Calculated properties

- bismuth vanadium oxide (BiV$_3$O$_9$) in C2/m, #12: r²SCAN energy gain on self-trapping of an excess electron 0.56 eV, electron polaron level below the CBM 1.21 eV, V-centered electron polaron level depth 1.21 eV